Simulation summary

MgZn₃Se₄ (I4̄2m), temperature: 300
functional: DFT-PBEsol
maximum directional κ_lat at T = 300 K from the phonon BTE with PBEsol force constants: 11.52 W m-1 K-1
κl,avg (300 K, isotopically pure, BTE, PBEsol): 11.89 W m-1 K-1
proportion of heat-carrying phonon scattering caused by 4-phonon interactions at 300 K (Peierls-Boltzmann equation, DFT-PBEsol): 16.8 %
MFP above which phonons contribute half of κL at 300 K from the Boltzmann transport equation with PBEsol: 192.1 nm
lattice thermal conductivity along the a axis at 300 K from the Boltzmann transport equation with the PBEsol functional: 11.50 W m-1 K-1
lattice thermal conductivity along the b axis at 300 K from the Boltzmann transport equation with PBEsol: 11.50 W m-1 K-1